First-principles data

crystal  space group  theory  result
Sc$_2$N  I4$_1$/amd, tetragonal  PBEsol  elastic stiffness constant C$_{33}$ 166.4 GPa; elastic stiffness constant C$_{44}$ 88.79 GPa; Drude plasma energy ħω_p averaged over directions 2.801 eV; basal-plane Drude plasma energy ħω_p 2.513 eV; intraband plasma frequency ω$_p$ (E ∥ c) 3.302 eV; ρ × λ (directional average) 14.32 10⁻¹⁶ Ω m²
LaCoBN  P4/nmm, tetragonal  r2SCAN  elastic stiffness constant C$_{33}$ 279.7 GPa; elastic stiffness constant C$_{44}$ 72.08 GPa; ν$_{VRH}$ 0.301; longitudinal sound speed in the polycrystalline material 6.193 km s⁻¹; polycrystalline shear wave velocity 3.302 km s⁻¹; elastic Debye temperature θ$_D$ 470.3 K
CsK$_2$InCl$_6$  R3, rhombohedral  LDA  elastic stiffness constant C$_{33}$ 20.12 GPa; elastic stiffness constant C$_{44}$ 6.25 GPa; ν$_{VRH}$ 0.378; longitudinal sound speed in the polycrystalline material 3.013 km s⁻¹; polycrystalline shear wave velocity 1.335 km s⁻¹; elastic Debye temperature θ$_D$ 142.9 K
Mo6N  P-31m  PBEsol  elastic stiffness constant C$_{33}$ 447.5 GPa; elastic stiffness constant C$_{44}$ 57.06 GPa; ν$_{VRH}$ 0.384; longitudinal sound speed in the polycrystalline material 6.136 km s⁻¹; polycrystalline shear wave velocity 2.664 km s⁻¹; elastic Debye temperature θ$_D$ 371.4 K
Zr$_3$Ag$_2$PdAl$_3$  P$\bar{6}$2m, hexagonal  PBEsol  elastic stiffness constant C$_{33}$ 184.3 GPa; elastic stiffness constant C$_{44}$ 88.23 GPa; ν$_{VRH}$ 0.297; longitudinal sound speed in the polycrystalline material 5.551 km s⁻¹; polycrystalline shear wave velocity 2.981 km s⁻¹; elastic Debye temperature θ$_D$ 378.5 K
BaMn$_2$P$_2$  I4/mmm, tetragonal  r2SCAN  elastic stiffness constant C$_{33}$ 91.3 GPa; elastic stiffness constant C$_{44}$ 28.3 GPa; elastic stiffness constant C$_{66}$ 41.1 GPa
pyrite-type MnS$_2$  -  r2SCAN0  elastic stiffness constant C$_{33}$ 125 GPa; elastic stiffness constant C$_{44}$ 37.5 GPa; elastic stiffness constant C$_{66}$ 37.5 GPa
Cs$_2$KSnOF$_5$  I4mm, tetragonal  PBEsol  elastic stiffness constant C$_{33}$ 55.06 GPa; elastic stiffness constant C$_{44}$ 14.27 GPa; ν$_{VRH}$ 0.279; longitudinal sound speed in the polycrystalline material 3.496 km s⁻¹; polycrystalline shear wave velocity 1.936 km s⁻¹; elastic Debye temperature θ$_D$ 238.7 K